{"compound": "C₂₀H₁₉NO₄", "space_group": "P1̄, No. 2", "system": "(010) plane strained biaxially by -1.2%", "method": "rVV10", "theoretical bandgap energy [eV]": 1.92}
{"compound": "PbZnSiO₄", "space_group": "Pna2₁, No. 33", "method": "r2SCAN", "n(Si 3p) per atom summed over filled states": 0.9, "DOS-weighted average of E − E_VBM over occupied Si 3p states [eV]": -4.32, "n(O 2p) per atom summed over filled states": 5.2, "DOS-weighted average of E − E_VBM over occupied O 2p states [eV]": -2.86}
{"compound": "monoclinic YbO(OH)", "method": "r2SCAN", "effective mass of electrons [mₑ]": 23.00}
{"compound": "Rb₃Ag₃As₂", "space_group": "R3̄m, No. 166", "method": "PET-OMat-S (machine-learned potential)", "ΔHf [eV per atom]": -0.34}
{"compound": "Sr₂PtSbO₆", "space_group": "C2/m, No. 12", "method": "r2SCAN", "mean combined spin moment of each Pt atom and the polarization it induces [μ_B]": 0.84}
{"compound": "Mg3WN3", "space_group": "Cmcm", "system": "holes", "method": "r2SCAN + spin-orbit coupling", "remark": "The undoped crystal's own electrons and holes change the coefficient by 10 μV/K or more up to 10²⁰ per cm³ at 300 K, up to 10²⁰ at 600 K and up to 10²¹ at 900 K, and the second set's often at heavier doping and lower temperature too. Those values, of which some even have their sign reversed, hang on the overlap, and on giving electrons and holes the same relaxation time. r2SCAN can close a real gap", "S at carrier concentration 1e+18 cm⁻³ and T = 900 K [uV/K]": -5, "S at carrier concentration 1e+19 cm⁻³ and T = 900 K [uV/K]": -5, "S at carrier concentration 1e+20 cm⁻³ and T = 900 K [uV/K]": -4, "S at carrier concentration 1e+21 cm⁻³ and T = 900 K [uV/K]": -14}
{"compound": "Fe₃Co₃Pt₂", "space_group": "Fmmm, No. 69", "system": "(010) plane strained biaxially by -1.5%", "method": "SevenNet-l3i5 (machine-learned potential)", "E(ε) − E(0) [meV/atom]": 5.768, "mean in-plane stress σ∥ (positive = tensile) [GPa]": -5.104}
{"compound": "Ag₄P₂S₇", "space_group": "C2/c, No. 15", "system": "silver vacancy, Wyckoff position 8f (0.04, 0.22, 0.05), at the chemical potential limit most favorable to the defect", "method": "r2SCAN with HSE06 band edges", "formation energy for EF in the middle of the band gap [eV]": -0.40}
{"compound": "Rb₂InHCl₆", "space_group": "Cm, No. 8", "method": "r2SCAN + spin-orbit coupling", "hole-band spin splitting [meV]": 0.00, "SOC-induced conduction-band spin splitting [meV]": 0.00}
{"compound": "LaAlWO₆", "space_group": "P312, No. 149", "method": "HSE06", "theoretical lowest direct bandgap [eV]": 4.655}
{"compound": "TiNbCuAu", "space_group": "P4mm, No. 99", "method": "r2SCAN", "volume-normalised absorption cross-section of a small spherical particle in water over 400–700 nm [μm²/μm³]": 12, "volume-normalised absorption cross-section of a small spherical particle in water over 700–1350 nm [μm²/μm³]": 3.6}
{"compound": "IrAl₄Ge", "space_group": "I4₁/amd, No. 141", "method": "r2SCAN", "shortest Ir–Al bond length [Å]": 2.50, "shortest Al–Ge bond length [Å]": 2.66}
{"compound": "BaCo2Ga5", "space_group": "Immm", "system": "(010) surface, 13.7 Å film", "method": "HSE06", "remark": "doubtful: it includes the strain energy of another functional's geometry", "surface energy γ [J/m²]": 1.05}
{"compound": "Cs₂ZnNp₂S₆", "space_group": "C2/m, No. 12", "method": "r2SCAN+rVV10", "splitting between the top valence band and the next same-spin band [eV]": 0.08}
{"compound": "η-carbide W₄Fe₂C", "method": "r2SCAN", "W 5d PDOS at EF (states/eV/W atom)": 0.53, "Fe 3d PDOS at EF (states/eV/Fe atom)": 0.68, "C 2p PDOS at EF (states/eV/C atom)": 0.095}
{"compound": "PaFeSi₂", "space_group": "Pnma, No. 62", "method": "r2SCAN", "average partial charge on protactinium by Bader partitioning [e]": 1.58, "average partial charge on iron by Bader partitioning [e]": -0.47, "average partial charge on silicon by Bader partitioning [e]": -0.55}
{"compound": "orthorhombic CaSnO₃", "system": "lithium substituting for calcium, growth conditions giving the lowest defect formation energy", "method": "r2SCAN with HSE06 band edges", "formation energy at the VBM for charge state +2 [eV]": 1.25, "formation energy at the VBM for charge state 0 [eV]": 2.01, "formation energy at the VBM for charge state -1 [eV]": 3.20}
{"compound": "Cs₃Ag₂NpBr₉", "space_group": "P3̄m1, No. 164", "method": "r2SCAN+rVV10", "hole effective mass in the ab plane [mₑ]": 2.0, "c-axis hole effective mass [mₑ]": 6.0}
{"compound": "Sc₈C₃As₂", "space_group": "C2/m, No. 12", "method": "r2SCAN", "inverse volume compressibility [GPa]": 82.1}
{"compound": "Hf6AuSb2", "space_group": "P-62m", "method": "r2SCAN", "theoretical bandgap energy [eV]": 0.00}
{"compound": "VPt₃Zn₂", "space_group": "P4/mmm, No. 123", "method": "r2SCAN", "total magnetic moment per atom [μ_B/atom]": 0.00}
{"compound": "MgRh₂Si", "space_group": "Fm3̄m, No. 225", "method": "r2SCAN", "average partial charge on magnesium by Bader partitioning [e]": 1.62, "average partial charge on rhodium by Bader partitioning [e]": -1.04, "average partial charge on silicon by Bader partitioning [e]": 0.46}
{"compound": "K₂ThAu₂Te₄", "space_group": "C2/m, No. 12", "method": "PBEsol", "vt (polycrystal) [km s⁻¹]": 1.216, "ΘD (elastic) [K]": 126.4}
{"compound": "(NH4)2PdCl6", "space_group": "P21/c", "method": "r2SCAN+rVV10", "theoretical bandgap energy [eV]": 1.27}
{"compound": "La₂RuAlO₆", "space_group": "R3̄, No. 148", "method": "r2SCAN", "DOS within ~0.2 eV of EF [states/eV per atom]": 0.426, "spin polarization around the Fermi energy [%]": -99.83, "maximum site-projected spin moment [μ_B]": 0.739}
{"compound": "AuGaAl", "space_group": "P4₂/mmc, No. 131", "method": "r2SCAN", "shortest Au–Al bond length [Å]": 2.61, "shortest Au–Ga bond length [Å]": 2.61}
{"compound": "MnGe₃Cl₈", "space_group": "P1, No. 1", "method": "r2SCAN+U+rVV10", "mh* along a [mₑ]": 0.45, "hole eff. mass (8° from c) [mₑ]": 5.8, "hole mass 4° off the (010) normal [mₑ]": 28}
{"compound": "CaF2", "space_group": "Fm-3m", "system": "La on Ca's site next to a vacancy of Ca", "method": "HSE06", "remark": "the host may rearrange around La_Ca(-2); some electrons of La_Ca(-2) may be the host's own; a lower state of La_Ca(-2) may be missing", "pair binding energy for Fermi level at the conduction band minimum (positive = bound) [eV]": -0.45}
{"compound": "Sr₅Zn₄Ga", "space_group": "P4/mmm, No. 123", "method": "r2SCAN", "width of the photon-energy range with hyperbolic dispersion [eV]": 0.00, "avg. Im ε_inter for λ from 800 to 2500 nm": 28}
{"compound": "Ti₄B₂S₃", "space_group": "P6̄m2, No. 187", "method": "r2SCAN", "crystallographic density Dx [g/cm3]": 4.54, "decomposition energy ΔEd (compound minus competing phases) [meV/atom]": 29, "E_coh [eV per atom]": 5.89, "total DOS at the Fermi energy [per eV per atom]": 0.17}
{"compound": "zinc-blende BePo", "method": "HSE06, intrinsic part, bands filled at 300 K", "spin Hall conductivity σSH from the HSE06 hybrid functional [ħ/e S/cm]": -8, "σSH (HSE06, spin ∥ spin current) [ħ/e S/cm]": 0}
{"compound": "SrH2S2", "system": "sheet, two layers, turned 180°, H over S", "method": "PET-OMAD-S+D3(BJ) (machine-learned potential)", "interlayer binding energy of the bilayer [J/m²]": 0.334}